DFT results

## O3 Se1 Sr1 (No. 11)
r²SCAN results
unit cell volume: 153.5 Å³
number of formula units Z: 2